formula	space group	theory	remark	result
CuMnCl3	R-3	r2SCAN+U+rVV10	-	net magnetic moment 0.00 μB/formula unit
GeS4Sr3	No. 31	r2SCAN+rVV10	-	total magnetic moment per formula unit 0.00 μB
LiTbMo2O8	C2	DFT-r2SCAN	4f moments left out	net magnetic moment 0.00 μB per formula unit
H6LiPbTi	No. 129	vdW-DF-cx	another spin order may be lower	total spin moment per formula unit 0.89 μB